* O6RaTa2 (Pbam): r2SCAN mean net atomic charge of Ra from Bader analysis 1.70 e, mean net atomic charge of Ta from Bader analysis 3.02 e, mean net atomic charge of O from Bader analysis -1.29 e
* LaAu3Sn2 (Immm): r2SCAN mean net atomic charge of La from Bader analysis 1.63 e, mean net atomic charge of Au from Bader analysis -0.79 e, mean net atomic charge of Sn from Bader analysis 0.37 e
* HoIn5Rh (P4/mmm): r2SCAN mean net atomic charge of Ho from Bader analysis 1.38 e, mean net atomic charge of Rh from Bader analysis -0.99 e, mean net atomic charge of In from Bader analysis -0.08 e
* Zr2Cu5Zn12 (R-3m): r2SCAN mean net atomic charge of Zr from Bader analysis 1.50 e, mean net atomic charge of Cu from Bader analysis -0.28 e, mean net atomic charge of Zn from Bader analysis -0.13 e